Computed values

Task: estimate the r2SCAN+rVV10 result for TlErS2 (0001)/SiC2N4 (100).
Answer: shortest film–substrate distance 2.42 angstrom

Q: What does r2SCAN give for tetragonal ZnLa2BaS5 (I4/mcm, No. 140) (for T = 600 K)?
A: The lattice thermal conductivity is 0.81 W/m·K, the lattice thermal conductivity without isotope scattering is 0.81 W/m·K, the lattice thermal conductivity including grain-boundary scattering (100 nm grains) is 0.73 W/m·K, the phononic thermal diffusivity is 0.48 mm²/s, the volumetric heat capacity at constant volume is 1.67 MJ/(m³ K) and the anharmonic phonon line width in % of frequency (heat-capacity-weighted average) is 7.9.

Q: What does r2SCAN+rVV10 give for monoclinic NiCaSr (P2_1/m, No. 11)?
A: The 11 component of the elastic stiffness tensor in Voigt notation is 28.2 GPa, the 12 component of the elastic stiffness tensor in Voigt notation is 16.8 GPa, the 22 component of the elastic stiffness tensor in Voigt notation is 52.1 GPa, the 23 component of the elastic stiffness tensor in Voigt notation is 5.7 GPa and the 33 component of the elastic stiffness tensor in Voigt notation is 38.0 GPa.

Q: What does r2SCAN+rVV10 give for Ti2AlC (0001)/KHgF3 (110) (remark: this method failed a lab check: work of separation)?
A: The interfacial work of separation is 4.86 J m-2.

Task: estimate the r2SCAN-L result for tetragonal Ir6SiGe (I-42m, No. 121) ([001] axis strained uniaxially by +2.25%).
Answer: electronic density of states near the Fermi level (within about 0.2 eV) 0.597 states/eV per atom, E_strained − E_unstrained 7.179 meV atom⁻¹ and σ (uniaxial, tension positive) 7.085 GPa

Task: estimate the r2SCAN result for LaTaN3 (C2/m).
Answer: number of 5d electrons per lanthanum atom in filled states 1.5, La 5d-band center vs. EF (occupied states) -4.10 eV, number of 4f electrons per lanthanum atom in filled states 0.3, La 4f-band center vs. EF (occupied states) -2.85 eV, number of 5d electrons per tantalum atom in filled states 2.9 and Ta 5d-band center vs. EF (occupied states) -4.66 eV

Q: What does r2SCAN give for cubic ZnAuAgY (F-43m, No. 216)?
A: The density of states at the Fermi energy is 0.63 per eV per atom.

Task: estimate the r2SCAN result for tetragonal YCa2Ba (P4/mmm, No. 123).
Answer: shortest Ca–Y distance 3.65 angstrom and shortest Ba–Ca distance 4.14 angstrom

Task: estimate the r2SCAN result for tetragonal Au3NiSc4 (P4/mmm, No. 123).
Answer: imaginary dielectric function ε2 (interband only) at 0.5 eV 40, imaginary dielectric function ε2 (interband only) at 0.75 eV 18, imaginary dielectric function ε2 (interband only) at 1 eV 8.8, imaginary dielectric function ε2 (interband only) at 1.25 eV 5.3, imaginary dielectric function ε2 (interband only) at 1.5 eV 4.5 and imaginary dielectric function ε2 (interband only) at 2 eV 5.6

Task: estimate the r2SCAN result for tetragonal Au3RhCa2Ge4 (P-4m2, No. 115).
Answer: imaginary dielectric function ε2 (interband only) at 0.5 eV 74, imaginary dielectric function ε2 (interband only) at 0.75 eV 37, imaginary dielectric function ε2 (interband only) at 1 eV 32, imaginary dielectric function ε2 (interband only) at 1.25 eV 20, imaginary dielectric function ε2 (interband only) at 1.5 eV 16 and imaginary dielectric function ε2 (interband only) at 2 eV 9.5

Task: estimate the PBEsol+DMFT result for the (110) surface of Ni5Cu (P4/mmm) (5.2 Å film).
Answer: largest screened d-shell local moment in the paramagnetic phase 0.715 μB, max. instantaneous d moment 1.040 μB and quasi-particle mass in units of the bare band mass 5.438

Q: What does r2SCAN+rVV10 give for triclinic C10H6N2O4 (P-1, No. 2)?
A: The 24 component of the elastic stiffness tensor in Voigt notation is -0.9 GPa, the 25 component of the elastic stiffness tensor in Voigt notation is 0.1 GPa, the 26 component of the elastic stiffness tensor in Voigt notation is 14.6 GPa, the 34 component of the elastic stiffness tensor in Voigt notation is 0.3 GPa, the 35 component of the elastic stiffness tensor in Voigt notation is 7.0 GPa and the 36 component of the elastic stiffness tensor in Voigt notation is 1.7 GPa.

Q: What does r2SCAN+rVV10 shifted to the HSE06 gap give for rhombohedral InGdSe2 (R-3m, No. 166)?
A: The refractive index at 589 nm (E ⊥ c) is 3.35 and the refractive index n in the crystallographic c direction at λ = 589 nm is 3.72.

Task: estimate the r2SCAN+U result for cubic UHg2TlBr6 (Fm-3m, No. 225).
Answer: ΔEf -0.97 eV/atom

Q: What does r2SCAN + spin-orbit coupling give for cubic NiCo6La12 (Im-3, No. 204)?
A: The MAE density is 0.058 MJ/m³ and the E_MAE is 0.031 meV per magnetic atom.

Task: estimate the r2SCAN+rVV10 result for triclinic C31H32BrN3O3 (P1, No. 1).
Answer: number of 2p electrons per carbon atom in filled states 2.8, occupied C 2p band center relative to the valence band maximum -4.98 eV, number of 1s electrons per hydrogen atom in filled states 0.7, occupied H 1s band center relative to the valence band maximum -5.55 eV, number of 2p electrons per oxygen atom in filled states 4.4 and occupied O 2p band center relative to the valence band maximum -3.74 eV

Q: What does r2SCAN give for monoclinic TcAgSr2O6 (P2_1/c, No. 14)?
A: The density of states effective mass for electrons is 1.8 m₀, the conduction-band effective DOS at 300 K is 5.9e+19 per cm³, the energy of the next conduction band above the lowest one is 0.04 eV, the mh is 0.79 m₀, the density-of-states mass md* for holes is 1.3 m₀ and the 300 K effective density of valence-band states NV is 3.8e+19 per cm³.

Q: What does PBEsol give for cubic VTiN2 (Fd-3m, No. 227)?
A: The ΔEf is -1.55 eV/atom.

Q: What does r2SCAN+U give for tetragonal UPrBa2O6 (I4/m, No. 87)?
A: The density of states effective mass for electrons is 5.0 m₀, the conduction-band effective DOS at 300 K is 2.8e+20 per cm³, the energy of the next same-spin conduction band above the lowest conduction band is 0.08 eV, the density-of-states mass md* for holes is 34 m₀, the 300 K effective density of valence-band states NV is 5e+21 per cm³ and the valence-band separation Ev1 − Ev2 within the VBM spin channel is 1.39 eV.

Task: estimate the r2SCAN result for LaAu3Sc4O12 (Im-3) (at 300 K).
Answer: upper cut-off frequency enclosing 50% of the integrated spectral thermal conductivity κ(ω) 62 cm^-1 and upper cut-off frequency enclosing 90% of the integrated spectral thermal conductivity κ(ω) 191 cm^-1

Task: estimate the PBEsol result for rhombohedral Al4Ga3N7 (R3m, No. 160).
Answer: long-wavelength refractive index n∞ averaged over polarisation directions 2.267 and birefringence n∥ − n⊥ relative to the optic axis -0.006

Task: estimate the DD-RSH-CAM result for Nb on Ti's site in karrooite (MgTi2O5) (Cmcm) (remark: further charges may be stable).
Answer: donor level (+/0) above Ev 4.76 eV

Task: estimate the r2SCAN result for rhombohedral SrBaK2O3 (R3m, No. 160) (non-spin-polarized).
Answer: ΔEf -2.07 eV/atom

Task: estimate the WC result for Ga2AlTe4 (Aem2) (remark: doubtful: it includes the strain energy of another functional's geometry).
Answer: ΔEf -0.24 eV/atom

Q: What does PBEsol+DMFT give for orthorhombic Al5Ni2Lu (Immm, No. 71)?
A: The largest screened d-shell local moment in the paramagnetic phase is 0.026 μB, the max. instantaneous d moment is 0.936 μB and the quasi-particle mass in units of the bare band mass is 1.050.

Task: estimate the r2SCAN+rVV10 result for orthorhombic Ca2GeS4 (Fddd, No. 70).
Answer: ΔEf -1.56 eV/atom

Q: What does r2SCAN+rVV10 give for Y2C (0001)/Te (10-10) (remark: this method failed a lab check: work of separation)?
A: The interfacial work of separation is 2.70 J m-2.

Q: What does r2SCAN + spin-orbit coupling give for monoclinic Li3AtBr2 (Cc, No. 9)?
A: The spin-orbit-induced spin splitting in the valence band is 0.00 meV and the magnitude of the conduction-band spin splitting is 0.00 meV.

Task: estimate the r2SCAN result for orthorhombic NaAl(CO3)(OH)2 (dihydroxyaluminum sodium carbonate) (Imma, No. 74).
Answer: root-mean-square displacement of Na along one axis at 298 K 0.132 angstrom, root-mean-square displacement of Al along one axis at 298 K 0.085 angstrom, root-mean-square displacement of H along one axis at 298 K 0.146 angstrom, root-mean-square displacement of C along one axis at 298 K 0.090 angstrom and root-mean-square displacement of O along one axis at 298 K 0.102 angstrom

Task: estimate the PBEsol result for FeNbF6 (Fm-3m) (+1% biaxial strain in the (001) plane, other dimensions held) (remark: without LO-TO splitting).
Answer: top zone-centre optical mode 539 cm^-1

Q: What does r2SCAN give for La2Hf2O7 (Cmc21) (remark: signs depend on the cell's orientation)?
A: The linear electro-optic coefficient r13 is 3.20 pm/V, the linear electro-optic coefficient r23 is 2.71 pm/V, the linear electro-optic coefficient r33 is 0.50 pm/V, the linear electro-optic coefficient r42 is 0.49 pm/V and the linear electro-optic coefficient r51 is -0.02 pm/V.

Task: estimate the r2SCAN+rVV10 result for orthorhombic AlLiCs2As2 (Ibam, No. 72).
Answer: volume 28.4 Å³ per atom